[r2SCAN] Li₂Mn₃Ga₂Te₈ (space group P4̄): calculated E_gap = 0.00 eV
[HSE06] Sr3AsN (space group C2/m): calculated E_gap = 0.94 eV
[optB88-vdW] PtPd₂Se₆ (space group C2/m): calculated E_gap = 0.00 eV
[HSE06] Ba₄LaSn₃O₁₂ (space group Im3̄m): calculated E_gap = 0.00 eV
[r2SCAN] Ti3VC2As2 (space group P3m1): calculated E_gap = 0.00 eV
[HSE06] K3Er2SbTe6 (space group C2/m) (remark: 4f levels left out): calculated E_gap = 2.50 eV
[r2SCAN-L] Au₃Si (space group P6₃/mmc): calculated E_gap = 0.00 eV
[HSE03] Ag₈Cu (space group P3̄1m), (0001) facet, t_film = 6.9 Å: calculated E_gap = 0.00 eV
[HSE06] NaLiCa₂I₆ (space group R3): calculated E_gap = 5.04 eV
[HSE06] Cs3CdBr5 (space group I4/mcm): calculated E_gap = 4.35 eV
[HSE06] CsTlPb (space group Cm): calculated E_gap = 0.00 eV
[DD-r2SCANH] AlNbO₄ (space group P2/c): calculated E_gap = 5.55 eV
[PBE0] CeMoO4Cl (space group Pc), on the r2SCAN+U structure: calculated E_gap = 3.52 eV
[HSE06] SrCaHgAs₂ (space group Cmc2₁): calculated E_gap = 0.78 eV
[PBEsol+DMFT] PdPbSe (space group Pca2₁): calculated E_gap = 0.00 eV
[SCAN] PdBi₂ (space group Pa3̄): calculated E_gap = 0.00 eV [experimental value: PdBi2 (α, C2/m): band gap = 0 eV (a metal, no gap)]